cubic Mg3Gd (Fm-3m) by MACE-MPA-0 (machine-learned potential) (remark: not the ground state) -> conventional cell volume 393.3 Å³, number of formula units Z 4
Heusler TiPd2Sn (Fm-3m) by DFT (LDA) -> conventional cell volume 253.8 Å³, number of formula units Z 4